Calculated properties

Compound & Method & Result \\
\hline
CuAu(101) on Ta2O5(100) (B-type pentoxide structure) & r2SCAN+rVV10 & interfacial separation 2.11 angstrom \\
Al(111) on PtCoO2(01−12) (delafossite structure) & r2SCAN+rVV10 & interfacial separation 1.58 angstrom \\
1L-GaTe/IrTe₂ interface & r2SCAN+rVV10 & interfacial spacing 3.50 angstrom; contact work function 5.11 eV \\
Ti(0001)/NiSi(210) interface & r2SCAN+rVV10 & interfacial separation 1.64 angstrom \\
Zn(0001)/Ta₃N₅(011) interface & r2SCAN+rVV10 & interfacial separation 1.32 angstrom \\
TiN(001) on BaO-ended BaZrO3(001) (cubic perovskite structure) & r2SCAN+rVV10 & interfacial separation 2.45 angstrom \\
Ti(0001)/ThO₂(111) interface & r2SCAN+rVV10 & interfacial separation 1.24 angstrom \\
TiAl(101)/Hf-terminated SrHfO₃(010) interface & r2SCAN+rVV10 & interfacial separation 1.92 angstrom \\
Ni(111)/Ca-terminated CaTiO₃(010) interface & r2SCAN+rVV10 & interfacial separation 2.18 angstrom \\
Pt(001)/MgO(110) interface & r2SCAN+rVV10 & interfacial separation 2.16 angstrom \\
Ru(0001)/OsO₂(110) interface & r2SCAN+rVV10 & interfacial separation 1.56 angstrom \\
Sn(100)/SnO2-terminated BaSnO₃(001) interface & r2SCAN+rVV10 & interfacial separation 2.15 angstrom \\
Pd(111)/TiO2-terminated SrTiO₃(001) interface & r2SCAN+rVV10 & interfacial separation 2.25 angstrom \\
Bi(0001)/Sc₂Si₂O₇(111) interface & r2SCAN+rVV10 & interfacial separation 2.66 angstrom \\
Pt3Sn(111) on ZrO2(210) (polar orthorhombic hafnia structure) & r2SCAN+rVV10 & interfacial separation 2.07 angstrom \\
NiAl(110)/La₂O₃(0001) interface & r2SCAN+rVV10 & interfacial separation 2.07 angstrom \\